Sr₂PtIn in Amm2 by r²SCAN -> colour parameter L* 73, colour parameter a* 1, b* value 2, C* 2